Simulation summary

Crystal	Space group	Functional	Conventional cell volume (Z = 1) [Å³]	Volume per atom [Å³]
orthorhombic AuRb3K2O2Te	Pmm2	PBEsol+D3(BJ)	269.8	29.98